{"formula": "tetragonal PdAgAu₂", "sg": "P4/mmm", "xc": "r2SCAN meta-GGA", "zz component of the Ag electric-field-gradient tensor in its principal axis system [×10²¹ V/m²]": -2.48, "asymmetry parameter η of the Ag EFG tensor": 0.00}
{"formula": "monoclinic SrTcN₃", "sg": "C2/c", "xc": "r2SCAN meta-GGA", "zz component of the Tc electric-field-gradient tensor in its principal axis system [×10²¹ V/m²]": 5.36, "asymmetry parameter η of the Tc EFG tensor": 0.53, "magnitude of C_Q(Tc) [MHz]": 16.7, "highest NQR transition frequency for Tc [MHz]": 2.72}